Simulation summary

1. β-ZrMo2O8(20-1)/rhombohedral cadmium chloride (0001) junction: r2SCAN+rVV10 with HSE06 band edges VBO (ZrMo2O8 relative to CdCl2) -0.64 eV, CBO (ZrMo2O8 relative to CdCl2) -1.17 eV